| Crystal | Symmetry | Theory | Result |
|---|---|---|---|
| TaTiN2 | Pmma | optB86b-vdW | conventional cell volume 82.69 Å³; number of formula units Z 2; volume per atom 10.34 Å³ |
| Ba2 Ga4 Pt5 | Fmmm | r2SCAN meta-GGA | volume of the unit cell 907.7 Å³; number of atoms in the cell 44 |
| B2 CsBr | - | GGA-PBE | unit cell volume 84.60 Å³; number of formula units Z 1 |
| Ca1 Ga1 H1 Sn1 | P3m1 | GGA-PBE | unit cell volume (4 atoms) 82.88 Å³ |
| Ge1 Ti1 Zr1 | P-62m | optB88-vdW | unit cell volume (Z = 3) 164.7 Å³ |
| Al3 Ni1 | C2/m | DFT-LDA | cell volume V 106.4 Å³; number of formula units Z 2 |
| Pd2BiSb | P-6m2 | r2SCAN meta-GGA | unit cell volume 86.60 Å³; number of atoms in the cell 4; volume per atom 21.65 Å³ |
| Cd1 O3 Sn2 | C2/m | GGA-PBE | volume of the conventional unit cell (Z = 4) 448.0 Å³ |
| Cs2 Na3 O4 Tl1 | P2<sub>1</sub>/c | r2SCAN meta-GGA | unit cell volume 765.6 Å³; number of formula units Z 4 |
| Ca1 Ga1 Pd1 | P2<sub>1</sub>/c | SevenNet-0 (machine-learned potential) | conventional cell volume (12 atoms) 255.2 Å³ |
| Ir2 O7 Sn1 | P2<sub>1</sub>/c | r2SCAN+rVV10 | cell volume V 441.6 Å³; number of atoms in the cell 40 |
| Ag2 Ge1 S4 Zn1 | Pc | r2SCAN+SOC | cell volume V (Z = 2) 344.4 Å³ |
| Cd1 Pb2 Se1 Te2 | Imm2 | r2SCAN meta-GGA | unit cell volume (Z = 2) 369.1 Å³ |
| ordered Al<sub>4</sub>Sb<sub>1.5</sub>As<sub>1.5</sub>Bi | Fmm2 | PET-OMAD-S (machine-learned potential) | unit cell volume (64 atoms) 1745 Å³ |
| Al1 Lu1 Te3 | Pnma | HSE06+D3 | unit cell volume 639.0 Å³; number of atoms in the cell 20 |
| CdSnSb2 | I-42d | PET-MAD-S 1.6+D3(BJ) (machine-learned potential) | conventional cell volume 548.3 Å³; number of formula units Z 4; volume per atom 34.27 Å³ |